DFT results

Compound & Space group & Method & Result \\
\hline
AlTaO$_{4}$ (aluminium tantalate) & P2/c & r2SCAN & unit cell volume 120.5 Å³; number of atoms in the cell 12 \\
Ti2TaNb4 & R-3m & r2SCAN & volume of the conventional unit cell (hexagonal axes) 374.4 Å³; number of formula units Z 3 \\
ordered Ge$_{0.25}$Si$_{0.75}$ & P3m1 & r2SCAN+rVV10+SOC & volume of the conventional unit cell 82.36 Å³; number of atoms in the cell 4; volume per atom 20.59 Å³ \\
MoAs$_{2}$ (molybdenum diarsenide) & C2/m & PBE & unit-cell volume (12 atoms) 206.3 Å³; volume per atom 17.19 Å³ \\
Br4 Hg1 Li2 & Aem2 & PBEsol & unit cell volume (28 atoms) 793.2 Å³ \\
Mn2 Te4 Zn1 & I-4 & r2SCAN & unit cell volume (Z = 2) 432.9 Å³; volume per atom 30.92 Å³ \\
Bi4 Pr2 Zn1 & P-4m2 & r2SCAN+rVV10 & unit cell volume (Z = 1) 207.8 Å³; volume per atom 29.68 Å³ \\
ordered AuAl$_{0.5}$Ga$_{0.5}$S$_{2}$ & I222 & rev-vdW-DF2 & unit-cell volume (16 atoms) 344.6 Å³; volume per atom 21.54 Å³ \\